Calculated properties

In4Al2P3Sb3 in Cm / r2SCAN / unit cell volume (Z = 2) 680.2 Å³